DFT results

Crystal  Symmetry  Theory  Remark  Net magnetic moment [μB per formula unit]
Mg10Ni3O16  Pmmn  HSE  -  0.00
Fe2Pt3Ni3  P-4m2, #115  GGA-PBE  another spin order may be lower  9.56
hexagonal perovskite Ba5Ta4O15  -  HSE  -  0.00
LaPt3Se4  Pm-3n, #223  r²SCAN  -  0.00
K3YRh2Te6  C2/m  r2SCAN+rVV10  -  0.00
Cs2CuFeCl6  I4/mmm, #139  r2SCAN+rVV10  -  0.00
CuCoInO4  R3m  r2SCAN+U  -  0.3
VNbO4  P21, #4  DFT-LDA  another spin order may be lower  1.99
CeAgCd2  Fm-3m, #225  MVS  other calculations of this phase find no net moment  0.78
Mg2Si  Fm-3m  r2SCAN+rVV10  -  0.00
Mg11Ni24VO36  Cmmm  r2SCANh  the magnetic order is undecided  3.00
mullite-type Bi2Ga4O9  -  r²SCAN  -  0.00
CuC2H4SI  P-1, #2  r2SCAN+rVV10  -  0.00
NaSbOF4  C2/c, #15  r2SCAN+rVV10  -  0.00
rubidium chloride (RbCl)  P63/mmc, #194  r²SCAN  -  0.00
Ti8Ta3C11  I4/mmm  r²SCAN  -  0.00